Calculated properties

NbF₅ (Pnma) | r²SCAN+rVV10 | electron m* (∥ b): 1.6 m0